First-principles data

According to HSE06, NaLaLu2O5 (Cm) has a theoretical bandgap of 5.45 eV.